Computed values

Calculations on aluminum orthoarsenate (Cmcm) with an optimally tuned hybrid with spin-orbit coupling yield a computed Eg of 6.59 eV.